DFT results

## a-Sn10.5In10.1Zr9Ga6.5O63.9
r2SCAN+rVV10 results
remark: a learned potential made the glass
electronic contribution to the dielectric constant: 4.28
ε(0): 16.6

## a-Ta19.3Zr6Ti4.8O69.9
r2SCAN+rVV10 results
remark: a learned potential made the glass
electronic contribution to the dielectric constant: 4.54
ε(0): 21.1

## a-Hf30.7Si2.7O66.7
r2SCAN+rVV10 results
remark: a learned potential made the glass
electronic contribution to the dielectric constant: 4.16
ε(0): 18.0